ordered HfGe0.5Si0.5O4 in P2/m, monoclinic
functional: PBEsol
cell volume (12 atoms): 126.2 Å³
volume per atom: 10.52 Å³

Cs8I7 in Fm-3m, cubic
functional: r2SCAN
cell volume (Z = 4): 3772 Å³

HfRuCoP2 in I-4m2
functional: PET-OMat-S (machine-learned potential)
cell volume (10 atoms): 136.4 Å³

trippkeite (CuAs2O4)
functional: HSE06+D3
cell volume: 402.9 Å³
number of formula units Z: 4
volume per atom: 14.39 Å³

C15b ZrNi5
functional: r2SCAN
cell volume (24 atoms): 293.8 Å³
volume per atom: 12.24 Å³

NiTiSb2O8 in Cmmm, orthorhombic
functional: PBEsol
cell volume: 264.8 Å³
number of formula units Z: 2

Ta4AuC2P in P-6m2, hexagonal
functional: r2SCAN
cell volume: 113.0 Å³
number of formula units Z: 1

CaHfO2F2 in R3m, rhombohedral
functional: SevenNet-l3i5 (machine-learned potential)
cell volume (hexagonal axes): 224.8 Å³
number of formula units Z: 3